First-principles data

SnSe2 (tin selenide) (Fd-3m) by r²SCAN+rVV10 -> volume of the conventional unit cell 1283 Å³, number of atoms in the cell 48
CdI2-type GeI2 (P-3m1) by PBEsol -> unit cell volume (Z = 1) 105.5 Å³
ZnCdGe2O6 (R3) by PBE -> unit cell volume (hexagonal axes) 336.1 Å³, number of formula units Z 3, volume per atom 11.20 Å³
Ag-In-Sn compound AgInSn5 (P4/mmm) by r²SCAN -> volume of the conventional unit cell 190.3 Å³, number of atoms in the cell 7, volume per atom 27.19 Å³
β-Sn by r²SCAN+rVV10 -> cell volume V (4 atoms) 108.5 Å³
Al2NP (P3m1) by AM05 -> conventional cell volume 60.33 Å³, number of formula units Z 1, volume per atom 15.08 Å³
TiSi2O6 (C2/c) by r²SCAN -> unit cell volume (36 atoms) 503.6 Å³
η-Ni3Ti (P63/mmc) by PBEsol -> unit-cell volume (16 atoms) 180.5 Å³
SrLa2O4 (strontium lanthanum oxide) (Cmcm) by MACE-MPA-0 (machine-learned potential) -> cell volume 491.9 Å³, number of formula units Z 4
Sc11VW12O48 (scandium vanadium tungsten oxide) (P2/m) by r²SCAN+U -> conventional cell volume 837.4 Å³, number of atoms in the cell 72
Ba4Sb2O (P4/nmm) by r²SCAN -> volume of the conventional unit cell (Z = 2) 512.3 Å³, volume per atom 36.59 Å³
Li2PdS2 (Cmc21) by PBEsol -> cell volume V 315.7 Å³, number of formula units Z 4
2H-NbS2 (P63/mmc) by r²SCAN+rVV10 -> cell volume (6 atoms) 117.4 Å³
IrAl16Ga8In7O48 (P1) by HSE06 -> cell volume V 926.4 Å³, number of atoms in the cell 80
lawsonite (CaAl2Si2O7(OH)2·H2O) (Cmcm) by vdW-DF-cx -> volume of the unit cell (Z = 4) 678.7 Å³, volume per atom 8.930 Å³
Fe-Ir compound Fe4Ir (R-3m) by r²SCAN+rVV10 -> volume of the unit cell (hexagonal axes, Z = 3) 185.9 Å³